| formula | space group | method | result |
|---|---|---|---|
| Ca₂IrO₃ | No. 71 | r2SCAN | unit cell volume (Z = 2) 156.4 Å³ |
| YNbO₄ | No. 13 | r2SCAN | volume of the unit cell (Z = 2) 146.6 Å³; volume per atom 12.22 Å³ |
| La₅RuTe₄ | No. 87 | r2SCAN+rVV10 | unit-cell volume (Z = 2) 658.8 Å³; volume per atom 32.94 Å³ |
| HgIn₄P₄S | No. 160 | HSE06 | unit cell volume (hexagonal axes, Z = 3) 772.5 Å³; volume per atom 25.75 Å³ |